| formula | space group | functional | result |
|---|---|---|---|
| trigonal SnInSb | P3m1, No. 156 | HSEsol | conventional cell volume (Z = 1) 84.60 Å³ |
| rhombohedral La$_8$NaH$_8$S$_6$ | R3m, No. 160 | DFT-r2SCAN | conventional cell volume (hexagonal axes, 69 atoms) 1350 Å³ |
| trigonal Ni$_2$AgCl$_6$ | P$\bar{3}$1m, No. 162 | r2SCAN+U | conventional cell volume 185.0 Å³; number of formula units Z 1 |
| trigonal RhRbS$_2$ | P$\bar{3}$m1, No. 164 | r2SCAN+D3(BJ)-ATM | conventional cell volume 84.38 Å³; number of atoms in the cell 4; volume per atom 21.10 Å³ |
| triclinic C$_{18}$H$_{12}$F$_4$MnN$_2$O$_6$ | P$\bar{1}$, No. 2 | r2SCAN+rVV10 | conventional cell volume 414.9 Å³; number of formula units Z 1 |
| W3MoSe6Te2 | Pm | rev-vdW-DF2 | conventional cell volume 262.6 Å³; number of formula units Z 1 |
| hexagonal SnZnN$_2$ | P$\bar{6}$m2, No. 187 | PBE+D3(BJ) | conventional cell volume 59.45 Å³; number of atoms in the cell 4; volume per atom 14.86 Å³ |
| hexagonal NbC | P6$_3$/mmc, No. 194 | DFT-PBE | conventional cell volume 52.83 Å³; number of atoms in the cell 4 |
| Li2PdH4 | I4/mmm | DFT-PBEsol | conventional cell volume 126.5 Å³; number of formula units Z 2; volume per atom 9.033 Å³ |
| monoclinic LiSbO$_3$ | C2/m, No. 12 | r2SCAN+U | conventional cell volume 232.0 Å³; number of atoms in the cell 20 |
| monoclinic MoCaO$_4$ | P2/c, No. 13 | MACE-MPA-0 (machine-learned potential) | conventional cell volume 161.9 Å³; number of atoms in the cell 12; volume per atom 13.49 Å³ |
| inverse spinel In$_2$MgS$_4$ | Imma, No. 74 | rev-vdW-DF2 | conventional cell volume 627.5 Å³; number of formula units Z 4 |
| monoclinic Ti$_3$Ba$_2$O$_8$ | C2/c, No. 15 | r2SCAN+U | conventional cell volume (Z = 4) 783.1 Å³ |
| YbLuMgSi2 | Cmmm | DFT-r2SCAN | conventional cell volume 417.2 Å³; number of formula units Z 4; volume per atom 20.86 Å³ |
| trigonal WPtSrO$_6$ | P312, No. 149 | DFT-PBEsol | conventional cell volume 125.9 Å³; number of formula units Z 1; volume per atom 13.99 Å³ |
| cubic WTa | Fd$\bar{3}$m, No. 227 | DFT-r2SCAN | conventional cell volume (16 atoms) 267.7 Å³; volume per atom 16.73 Å³ |
| Nb4CuAgAl6 | C2/m | SOGGA | conventional cell volume (24 atoms) 375.7 Å³; volume per atom 15.65 Å³ |
| Mg2ScAs2 | P-3m1 | DFT-PBEsol | conventional cell volume 102.1 Å³; number of formula units Z 1 |
| monoclinic Cu$_2$AgSe$_2$ | P2$_1$/c, No. 14 | r2SCAN+rVV10 | conventional cell volume (10 atoms) 185.8 Å³ |
| orthorhombic Cu$_3$Ni | Pmmn, No. 59 | MACE-MPA-0 (machine-learned potential) | conventional cell volume (8 atoms) 93.37 Å³; volume per atom 11.67 Å³ |
| orthorhombic CoVNb | Amm2, No. 38 | DFT-PBEsol | conventional cell volume 322.1 Å³; number of atoms in the cell 24 |
| trigonal Th$_3$Ba$_2$Ge$_4$ | P$\bar{3}$m1, No. 164 | DFT-r2SCAN | conventional cell volume 317.5 Å³; number of atoms in the cell 9 |
| Rb2BeBr4 | P21/m | r2SCAN+rVV10 | conventional cell volume (14 atoms) 445.1 Å³ |
| HgIBr | Cm | r2SCAN+D4 | conventional cell volume 224.4 Å³; number of atoms in the cell 6 |